{"compound": "MgRh4Sn6", "space_group": "I-42m", "method": "r2SCAN", "E above hull [meV atom⁻¹]": 9, "cohesion energy [eV/atom]": 4.37, "density of states at the Fermi level [per eV per atom]": 0.24, "bare electronic specific heat coefficient γ [mJ/(mol K²)]": 6.3, "mass per unit volume [g/cm^3]": 8.34, "formation enthalpy with spin-orbit coupling [eV/atom]": -0.457}
{"compound": "Ag7In2Sn2", "space_group": "C2/m", "method": "r2SCAN", "E above hull [meV atom⁻¹]": 123, "cohesion energy [eV/atom]": 2.77, "density of states at the Fermi level [per eV per atom]": 0.33, "bare electronic specific heat coefficient γ [mJ/(mol K²)]": 8.5, "mass per unit volume [g/cm^3]": 8.76, "formation enthalpy with spin-orbit coupling [eV/atom]": 0.083}
{"compound": "IrAsTe", "space_group": "P213", "method": "r2SCAN", "vibrational entropy S_vib at T = 50 K [J/(mol K)]": 6.3, "vibrational entropy S_vib at T = 100 K [J/(mol K)]": 27.6, "vibrational entropy S_vib at T = 200 K [J/(mol K)]": 66.3, "vibrational entropy S_vib at T = 298 K [J/(mol K)]": 93.6, "vibrational entropy S_vib at T = 600 K [J/(mol K)]": 144.0, "vibrational entropy S_vib at T = 1000 K [J/(mol K)]": 181.8}
{"compound": "LaAsO3", "space_group": "P21/c", "method": "r2SCAN", "heat capacity at constant volume (50 K) [J/(mol K)]": 21.0, "heat capacity at constant volume (100 K) [J/(mol K)]": 50.5, "heat capacity at constant volume (200 K) [J/(mol K)]": 83.5, "heat capacity at constant volume (298 K) [J/(mol K)]": 100.0, "heat capacity at constant volume (600 K) [J/(mol K)]": 117.0, "heat capacity at constant volume (1000 K) [J/(mol K)]": 121.5}
{"compound": "Zr2TiC3", "space_group": "Immm", "method": "PBEsol+DMFT", "Sommerfeld constant [mJ/(mol K²)]": 2.082}
{"compound": "Ti4Zn", "space_group": "I4/mmm", "method": "PBEsol+DMFT", "Sommerfeld constant [mJ/(mol K²)]": 17.765}
{"compound": "Ni2Al5", "space_group": "C2/c", "method": "r2SCAN", "E above hull [meV atom⁻¹]": 46, "cohesion energy [eV/atom]": 4.32, "density of states at the Fermi level [per eV per atom]": 0.27, "bare electronic specific heat coefficient γ [mJ/(mol K²)]": 4.41, "mass per unit volume [g/cm^3]": 4.23}
{"compound": "Mg3NiPd2", "space_group": "P4/mmm", "method": "PBEsol+DMFT", "Sommerfeld constant [mJ/(mol K²)]": 6.300}